formula  space group  method  result
Cr2Ni9Sn  #123  DFT-r2SCAN  unit cell volume (Z = 1) 138.0 Å³; volume per atom 11.50 Å³
LiZn  #221  DFT (LDA)  unit cell volume 26.38 Å³; number of atoms in the cell 2; volume per atom 13.19 Å³